{"formula": "RuCoPtAl", "sg": "F-43m, cubic", "xc": "PBEsol", "magnetization M [μB/atom]": 0.41}
{"formula": "Fr2MgSe2", "sg": "Ibam", "xc": "r²SCAN+rVV10", "electron effective mass me* along the c direction [mₑ]": 0.23, "a-axis electron effective mass [mₑ]": 0.23, "effective electron mass in the b direction [mₑ]": 0.24}
{"formula": "Sr2AgCd", "sg": "Amm2", "xc": "HSE06", "lowest optical-branch frequency at the BZ center (negative for an imaginary mode) [1/cm]": 68.47}
{"formula": "Sc4GeSe3", "sg": "I4/mmm, tetragonal", "xc": "r2SCAN", "rigidity modulus [GPa]": 55.7, "Young's modulus [GPa]": 137, "Poisson's ratio σ": 0.23, "density [g/cm^3]": 4.95, "bulk modulus B [GPa]": 85.2, "A^U": 0.58}
{"formula": "Ti2FeCo", "sg": "P4/mmm, tetragonal", "xc": "PBEsol", "orbital contribution to the magnetic moment of the most magnetic element [μ_B]": 0.022}
{"formula": "RaLaCl4", "sg": "C2/c, monoclinic", "xc": "r²SCAN+rVV10", "N(EF) [per eV per atom]": 0.057}
{"formula": "AgTeBr4", "sg": "Cccm, orthorhombic", "xc": "r²SCAN+rVV10", "Ag 4d contribution to N(EF) in states per eV per Ag atom": 0.045, "Te 5s contribution to N(EF) in states per eV per Te atom": 0.020, "Te 5p contribution to N(EF) in states per eV per Te atom": 0.44, "Br 4p contribution to N(EF) in states per eV per Br atom": 0.094}
{"formula": "Rb3BiSe3", "sg": "P213", "case": "(210) surface, ending in Bi over Rb, from the bulk band edges", "xc": "r²SCAN+rVV10", "surface ionization potential (IP) [eV]": 4.27}
{"formula": "Ag3Au2In", "sg": "C2/c, monoclinic", "xc": "r2SCAN", "product of resistivity and electron mean free path along the least favourable axis [×10⁻¹⁶ Ω m²]": 13.4}
{"formula": "Ca2ZnBi2", "sg": "Cmc21, orthorhombic", "xc": "r²SCAN+rVV10 and r²SCAN", "second-order elastic constant C44 [GPa]": 14.6, "second-order elastic constant C55 [GPa]": 30.3, "second-order elastic constant C66 [GPa]": 37.3}
{"formula": "Ca2Cu3Si", "sg": "Cm, monoclinic", "xc": "r2SCAN", "second-order elastic constant C44 [GPa]": 32.9, "second-order elastic constant C55 [GPa]": 31.6, "second-order elastic constant C66 [GPa]": 35.2, "second-order elastic constant C15 [GPa]": -1.7, "second-order elastic constant C25 [GPa]": 11.3, "second-order elastic constant C35 [GPa]": -12.9}
{"formula": "TiRu2", "sg": "Cmcm, orthorhombic", "xc": "PBEsol", "ΔHf [eV per atom]": -0.19}
{"formula": "BaGaSb", "sg": "P3m1", "xc": "r²SCAN+rVV10 and r²SCAN", "largest longitudinal component of the piezoelectric stress tensor in any direction [C/m2]": 0.91, "piezoelectric coefficient d33 maximized over crystal orientation [pC/N]": 14.7, "maximum shear piezoelectric coefficient d [pC/N]": 29.7, "magnitude of dh [pC/N]": 8.4, "longitudinal piezoelectric g constant maximised over direction [mV m/N]": 52.1, "highest thickness coupling coefficient k_t² [%]": 3.2}
{"formula": "GaSe2", "sg": "P1, triclinic", "xc": "r²SCAN and r²SCAN+rVV10", "highest linear electro-optical (Pockels) coefficient [pm/V]": 18.4, "max. electro-optic FOM (n³r) [pm/V]": 735, "largest n³r divided by the dielectric constant along the field [pm/V]": 43.3}
{"formula": "LaNi2", "sg": "P6/mmm, hexagonal", "xc": "r2SCAN", "optical absorption per unit volume of a small spherical particle in water between 400 and 700 nm [μm²/μm³]": 13, "optical absorption per unit volume of a small spherical particle in water between 700 and 1350 nm [μm²/μm³]": 4.0}
{"formula": "Cr3(P2O7)2", "sg": "P-1, triclinic", "xc": "r²SCAN+U", "K/μ": 1.43, "longitudinal wave velocity [km/s]": 7.03, "shear wave velocity [km/s]": 4.23, "mean acoustic wave velocity [km/s]": 4.68, "Debye temperature [K]": 621, "amorphous limit of the lattice thermal conductivity [W/m-K]": 1.7}
{"formula": "alpha-aluminum oxide", "case": "Si atom occupying an Al lattice site next to a Hf atom occupying an Al lattice site", "xc": "HSE06", "remark": "Hf_Al–Si_Al(-4) can rearrange into a lower defect; some electrons of Hf_Al–Si_Al(-4) may be the host's own", "metastable ε(4−/3−) − Ev [eV]": 7.75, "metastable Ec − ε(4−/3−) [eV]": 0.36}
{"formula": "Zr8NO2 (10-10) surface", "sg": "P-3m1, trigonal", "case": "thickness t = 11.7 Å", "xc": "HSE03", "calculated energy band gap [eV]": 0.00}
{"formula": "KBa2O6Br", "sg": "Fm-3m, cubic", "xc": "PBEsol+D3(BJ)", "V/N [Å³/atom]": 14.6}
{"formula": "Ag2GeF6 (silver hexafluorogermanate)", "sg": "P21/c, monoclinic", "xc": "r2SCAN", "rigidity modulus [GPa]": 4.2, "Young's modulus [GPa]": 11.1, "Poisson's ratio σ": 0.32, "density [g/cm^3]": 5.22, "bulk modulus B [GPa]": 8.0, "A^U": 2.9}
{"formula": "BaPu2O4", "sg": "Fd-3m", "xc": "r²SCAN+U", "5p orbital population per Ba atom (occupied states)": 5.8, "centre of gravity of the occupied Ba 5p states with respect to the top of the valence band [eV]": -13.58, "6d orbital population per Pu atom (occupied states)": 1.2, "centre of gravity of the occupied Pu 6d states with respect to the top of the valence band [eV]": -4.75, "5f orbital population per Pu atom (occupied states)": 5.2, "centre of gravity of the occupied Pu 5f states with respect to the top of the valence band [eV]": -1.04}
{"formula": "TeF4 (tellurium tetrafluoride)", "sg": "P212121, orthorhombic", "case": "(103) face", "xc": "r²SCAN+rVV10", "surface energy [J/m^2]": 0.26}
{"formula": "Li2Pd3O4", "sg": "Immm, orthorhombic", "xc": "HSE06", "calculated direct band gap [eV]": 2.04, "calculated band gap in the presence of spin-orbit coupling [eV]": 1.86}
{"formula": "TiVC", "sg": "I-4m2, tetragonal", "case": "neutral missing C atom (next to 2 Ti and 4 V), 30-atom cell, chemical potentials of the pure elements", "xc": "MACE-MPA-0 (machine-learned potential)", "formation energy [eV]": 1.79}